First-principles data

compound  space group  method  result
Y4C3  I-43d  GW (G0W0 from r2SCAN)  calculated Eg^dir 1.07 eV; quasiparticle weight at the valence band maximum 0.74; spectral weight of the quasiparticle peak at the CBM 0.77; calculated band gap with SOC 1.06 eV; calculated spin-orbit-corrected direct band-gap energy 1.06 eV
K3YAc2O6  C2/m, monoclinic  HSE06  calculated Eg^dir 4.76 eV; calculated band gap with SOC 4.55 eV; calculated spin-orbit-corrected direct band-gap energy 4.62 eV